First-principles data

Compound & Symmetry & Theory & Result \\
\hline
Ga2In3As2Sb3 & No. 119 & SevenNet-0 (machine-learned potential) & volume of the conventional unit cell 621.0 Å³; number of formula units Z 2 \\
Co6Cu2FeNi & Amm2 & PBEsol & volume of the conventional unit cell (Z = 2) 212.8 Å³ \\
NbC & No. 187 & rSCAN & volume of the conventional unit cell 22.98 Å³; number of formula units Z 1; volume per atom 11.49 Å³ \\
InScY2N4 & No. 160 & MACE-MPA-0 (machine-learned potential) & volume of the conventional unit cell (hexagonal axes) 324.8 Å³; number of formula units Z 3 \\
TiNbCAl & No. 160 & PET-MAD-S 1.6 (machine-learned potential) & volume of the conventional unit cell (hexagonal axes, 12 atoms) 170.7 Å³ \\
TaNaO3 & No. 63 & r2SCAN+rVV10 & volume of the conventional unit cell 232.0 Å³; number of atoms in the cell 20; volume per atom 11.60 Å³ \\
MoTiZnO6 & No. 146 & HSE06 & volume of the conventional unit cell (hexagonal axes, 27 atoms) 318.9 Å³ \\
NbFeO2F4 & No. 7 & r2SCAN+U+rVV10 & volume of the conventional unit cell 207.0 Å³; number of formula units Z 2 \\